At the HISS level, Sc2AgC (R-3m) (remark: doubtful: it relaxed to a cell whose proportions differ from the given one's by over 8%) shows a unit cell volume (hexagonal axes) of 211.0 Å³ and a number of formula units Z of 3.
At the r2SCAN meta-GGA level, Mg2Y3N4Cl (P-3m1, No. 164) shows a conventional cell volume of 298.6 Å³ and a number of formula units Z of 2.
At the r2SCAN meta-GGA level, Re4Mg2Si5 (Ibam, No. 72) shows a unit cell volume of 627.9 Å³ and a number of atoms in the cell of 44.
At the r²SCAN+rVV10 level, cubic SrF2 shows a unit-cell volume (Z = 4) of 191.5 Å³ and a volume per atom of 15.96 Å³.
According to vdW-DF3-opt2, Pb2TeBr2 (R-3m, No. 166) has a cell volume (hexagonal axes) of 522.2 Å³ and a number of atoms in the cell of 15.
According to SevenNet-0 (machine-learned potential), CrTiNbN3 (I4mm) (remark: not the ground state) has a unit-cell volume of 119.3 Å³ and a number of formula units Z of 2.
According to DFT (PBEsol), AlGaHgTe2Se2 (C2, No. 5) has a cell volume of 399.0 Å³, a number of formula units Z of 2 and a volume per atom of 28.50 Å³.
At the WC level, L12-ordered Au3Ag shows a cell volume of 67.91 Å³ and a number of formula units Z of 1.